Calculated properties

compound	space group	theory	magnetization M [Bohr magnetons per atom]
ytterbium hexaboride	Pm$\bar{3}$m	r2SCAN+D4	0.0
intermetallic Ni$_5$Ag	P4/mmm	optB88-vdW	0.5
intermetallic MnCo$_2$Ru	P4/mmm	r2SCAN meta-GGA	0.2
Mo$_9$Ge (molybdenum germanide)	P4/mmm	r2SCAN meta-GGA	0.0
FePdP (iron palladium phosphide)	P4/nmm	rev-vdW-DF2	0.1
Ba$_2$La$_2$Sc$_2$HfRu$_2$As$_2$O$_8$	I4/mmm	r2SCAN meta-GGA	0.0
AlB2-type vanadium diboride	-	rev-vdW-DF2	0.0
ZnFe$_2$(SeO$_3$)$_4$	Pc	r2SCAN+U	0.0